[DD-RSH-CAM] CN4Si2 (space group Aea2), substitutional Al impurity at the C site (Al_C): zero phonon line (electron capture at charge 0) = 4.32 eV, relaxation energy (electron capture at charge 0) = 1.39 eV, mean phonon energy (electron capture at charge 0) = 78 meV, classical barrier to nonradiative capture (electron capture at charge 0) = 1.55 eV, emission peak if radiative (electron capture at charge 0) = 2.93 eV, emission width at 300 K (electron capture at charge 0) = 0.81 eV